DFT results

Q: What does r2SCAN-L give for SnTe [P6₃/mmc]?
A: The conventional cell volume is 133.1 Å³, the number of formula units Z is 2 and the volume per atom is 33.27 Å³.

Task: estimate the r2SCAN+rVV10 result for RbLuMg₃Se₅ [P6₃mc].
Answer: conventional cell volume 547.2 Å³ and number of atoms in the cell 20

Task: estimate the PET-OMat-S (machine-learned potential) result for BaSrNi₂Zn₂Ge₄ [C222].
Answer: conventional cell volume 398.2 Å³, number of formula units Z 2 and volume per atom 19.91 Å³

Q: What does DFT-LDA give for Sc6As2PSe3 [C2/m]?
A: The conventional cell volume (Z = 2) is 453.2 Å³ and the volume per atom is 18.88 Å³.

Task: estimate the r2SCAN meta-GGA result for TiNi6Si [Fm-3m].
Answer: conventional cell volume 347.8 Å³ and number of atoms in the cell 32

Task: estimate the r2SCAN meta-GGA result for BaScS₂F [P4/mmm].
Answer: conventional cell volume 108.3 Å³ and number of atoms in the cell 5

Q: What does HSE06+D3 give for Cd5(SH)2S3BrCl [Pmn21]?
A: The conventional cell volume (Z = 2) is 655.2 Å³ and the volume per atom is 23.40 Å³.

Q: What does r2SCAN+rVV10 give for NiCl₃ [P-1]?
A: The conventional cell volume is 165.9 Å³, the number of formula units Z is 2 and the volume per atom is 20.74 Å³.

Q: What does DFT-LDA give for Ni₂SiSe₄ [Fd-3m]?
A: The conventional cell volume (56 atoms) is 1019 Å³.

Q: What does r2SCAN meta-GGA give for Li₂Ta₃N₄ [P6₃/mmc]?
A: The conventional cell volume is 176.9 Å³, the number of atoms in the cell is 18 and the volume per atom is 9.830 Å³.

Q: What does r2SCAN meta-GGA give for LiMg₂Hf₄B₁₂H [R3m]?
A: The conventional cell volume (hexagonal axes, Z = 3) is 595.2 Å³.

Q: What does PBEsol+U+D4 give for CaCu₂SiO₄ [I-42m] (remark: doubtful: it relaxed to a cell whose proportions differ from the given one's by over 8%)?
A: The conventional cell volume (Z = 2) is 186.8 Å³.